First-principles data

At the r2SCAN meta-GGA level, In3 Mg2 Mn1 S8 [C2/m, monoclinic] shows a volume scaling exponent of the magnetic moment of 0.34 and a B of 70.9 GPa.

At the HSE06 + spin-orbit coupling level, In2 S2 Te2 Zn1 [P1, triclinic] shows a thermopower S (undoped, T = 900 K) of -508 μV K⁻¹.

At the r2SCAN meta-GGA level, tin monophosphide (SnP) [R3m, rhombohedral] shows a density of states N(E) averaged over approximately EF ± 0.2 eV of 0.038 states/eV per atom.

According to r2SCAN+rVV10, 1T-hafnium disulphide (T = 600 K) has a κL of 6.2 W/mK, an isotopically pure lattice thermal conductivity of 6.2 W/mK, a lattice thermal conductivity of a polycrystal with 100 nm grains of 3.9 W/mK, a phonon thermal diffusivity of 3.5 mm²/s, a ρc_v of 1.80 MJ/(m³ K) and a specific-heat-weighted anharmonic phonon linewidth in percent of frequency of 6.0.

According to r2SCAN meta-GGA, Ce1 Ru4 Sn6 [I4̄2m, tetragonal] has an elastic constant C11 of 225 GPa, an elastic constant C12 of 68.0 GPa, an elastic constant C13 of 79.5 GPa, an elastic constant C33 of 236 GPa, an elastic constant C44 of 67.0 GPa and an elastic constant C66 of 52.4 GPa.

According to r2SCAN+U+rVV10, FrFeBr4 [P21/c] has a mean atoms-in-molecules (AIM) charge on Fr of 0.87 e, a mean atoms-in-molecules (AIM) charge on Fe of 1.41 e and a mean atoms-in-molecules (AIM) charge on Br of -0.57 e.

At the r2SCAN meta-GGA level, Ag5 O4 P1 Se1 [P4/nmm, tetragonal] shows a ratio of bulk to shear moduli (K/G) of 3.20, a longitudinal speed of sound of 3.79 km s⁻¹, a S-wave velocity VS of 1.78 km s⁻¹, a mean sound velocity vm of 2.01 km s⁻¹, a Debye temperature (ΘD) of 239 K and an amorphous limit of the lattice thermal conductivity of 0.65 W/mK.

According to PBEsol+DMFT, Sr2MnWO6 [P21/c] (+2.4% biaxial strain in the (100) plane) (remark: not the ground state) has a maximum long-time d-shell magnetic moment in the paramagnetic phase of 4.817 μB and a largest instantaneous d-electron local moment of 4.835 μB.